Simulation summary

According to r2SCAN+rVV10, C21H12OS2 (P2/c) has a magnitude of e²qQ/h at the S site of 27.2 MHz and a maximum sulfur nuclear quadrupole resonance (NQR) frequency of 13.9 MHz.

According to DFT-r2SCAN, Ba2Pd2Ag15 (R-3m) has a magnitude of e²qQ/h at the Pd site of 51.5 MHz and a maximum palladium nuclear quadrupole resonance (NQR) frequency of 15.5 MHz.

At the DFT-r2SCAN level, LaCu2GaAl (I-4m2) shows a magnitude of e²qQ/h at the Cu site of 6.34 MHz, a maximum copper nuclear quadrupole resonance (NQR) frequency of 3.49 MHz, a Vzz(Ga) of -3.83 ×10²¹ V/m², a Ga-site field-gradient asymmetry parameter of 0.00, a magnitude of e²qQ/h at the Ga site of 15.8 MHz and a maximum gallium nuclear quadrupole resonance (NQR) frequency of 7.91 MHz.

According to DFT-r2SCAN, orthorhombic MgIrIn (Pmmm, No. 47) has a magnitude of e²qQ/h at the In site of 580 MHz and a maximum indium nuclear quadrupole resonance (NQR) frequency of 92.0 MHz.